compound & symmetry & functional & mean ε2 over 800–2500 nm (interband only, no Drude term) \\
\hline
BaAu$_{10}$In & Pmmm & r2SCAN & 42 \\
Sc$_4$Pt$_2$Sn & P6$_3$/mmc & r2SCAN & 44 \\
Ti$_4$ZnInC$_2$ & P-6m2 & r2SCAN & 27 \\
Ti3Si & Pmmn & r2SCAN & 42 \\
YPd$_2$Au$_4$ & I4/mmm & r2SCAN & 47 \\
MoGeSi & P4/nmm & r2SCAN & 7.8 \\
Hf2TiC3 & Pnma & r2SCAN & 25 \\
ScMg$_2$CSb & P4/mmm & r2SCAN & 7.7 \\
Mn$_4$CoIrSi$_2$ & P-4m2 & r2SCAN & 25 \\
NiRhAu2 & P4mm & r2SCAN & 55 \\
FeCo$_2$SnN & P4/mmm & r2SCAN & 23 \\
Cu$_8$Ag & I4/mmm & r2SCAN & 3.9 \\
YbMnGe & Pnma & r2SCAN & 20 \\
CaPdSn$_3$ & I4mm & r2SCAN & 38 \\
Ca$_2$InSbAs & P2$_1$/m & r2SCAN+rVV10 & 16 \\
Sc$_4$AlN$_3$ & P6$_3$/mmc & r2SCAN & 17 \\
TaNb2Tc3 & P4/mmm & r2SCAN & 16 \\
LaPt$_2$Ga$_2$ & I4/mmm & r2SCAN & 32 \\
La$_3$RhNTe & P2$_1$/m & r2SCAN+rVV10 & 6.8 \\
ZrNbSi & I4/mmm & r2SCAN & 34 \\
Ca2RhSnGe (calcium rhodium tin germanide) & C2/m, no. 12 & r2SCAN & 19 \\